* LuGaGe (Cmcm), element: Ge: PBEsol, harmonic, at constant volume vibrational heat capacity at 298 K from PBEsol harmonic phonon calculations 72.3 J/(mol K)
* IrLaGe2 (Cmcm, No. 63), element: Ge: PBEsol, harmonic, at constant volume vibrational heat capacity at 298 K from PBEsol harmonic phonon calculations 95.6 J/(mol K)